Within r²SCAN+rVV10 with HSE06 band edges, a vacancy on the Cd sublattice (V(Cd)) in stannite Cu2CdGeTe4 (at the allowed chemical potentials that minimize its formation energy) (remark: further charges may be stable) is found to have an E_form at the VBM (q = 0) of 1.18 eV, an E_form at the VBM (q = -1) of 1.22 eV and an E_form at the VBM (q = -2) of 1.37 eV. Within r²SCAN+rVV10 with HSE06 band edges, C vacancy in C8H4F3N in P21/c (site 4e at 0.28 0.59 0.04, in equilibrium with the phases into which the crystal would decompose) (remark: further charges may be stable) is found to have an E_form at the VBM (q = 0) of 0.72 eV. The H interstitial (H(i)) in orthorhombic CaSc2S4 in No. 62 (at the allowed chemical potentials that minimize its formation energy) was studied in r²SCAN with HSE06 band edges, where its E_form at the VBM (q = +1) equals 0.27 eV and its E_form at the VBM (q = -1) equals 3.85 eV. Within r²SCAN with HSE06 band edges, a Cl substitutional on O (Cl(O)) in monoclinic YBS3O12 in No. 15 (Wyckoff position 8f (0.15, 0.15, 0.32), at the chemical potential limit most favorable to the defect) (remark: further charges may be stable) is found to have an E_form at the VBM (q = +1) of -0.55 eV and an E_form at the VBM (q = -1) of 6.17 eV. Cl on Se's site in BaB2Se6 in Cmce (site 16g at 0.21 0.19 0.59, in the growth that favours it most) was studied in r²SCAN with HSE06 band edges, where its E_form at the VBM (q = +1) equals 0.85 eV, its E_form at the VBM (q = 0) equals 1.76 eV and its E_form at the VBM (q = -1) equals 2.80 eV. Within r²SCAN with HSE06 band edges, N on O's site in ilmenite-type LiNbO3 in R-3 (in the growth that favours it most) (remark: further charges may be stable) is found to have an E_form at the VBM (q = +3) of -4.37 eV, an E_form at the VBM (q = +1) of 1.01 eV, an E_form at the VBM (q = 0) of 2.97 eV and an E_form at the VBM (q = -1) of 5.12 eV. Within r²SCAN+rVV10 with HSE06 band edges, a vacancy on the Ga sublattice (V(Ga)) in tetragonal AgMg2GaTe4 in No. 121 (at the allowed chemical potentials that minimize its formation energy) is found to have an E_form at the VBM (q = +3) of 1.98 eV, an E_form at the VBM (q = +2) of 1.94 eV, an E_form at the VBM (q = 0) of 2.23 eV, an E_form at the VBM (q = -1) of 3.16 eV, an E_form at the VBM (q = -2) of 4.23 eV and an E_form at the VBM (q = -3) of 5.97 eV. Within r²SCAN+rVV10 with HSE06 band edges, In on Cd's site in wurtzite CdS in P63mc (in the growth that favours it most) (remark: further charges may be stable) is found to have an E_form at the VBM (q = +1) of -1.66 eV and an E_form at the VBM (q = 0) of 0.54 eV.